Computed values

Crystal, Space group, Theory, Result
Ge₂RuTi₂, P4/mbm, r2SCAN, volume of the unit cell (10 atoms) 154.0 Å³
Ag₃AsO₃, R3c, MACE-MPA-0+D3(BJ) (machine-learned potential), "conventional cell volume (hexagonal axes, Z = 6) 583.6 Å³; volume per atom 13.90 Å³"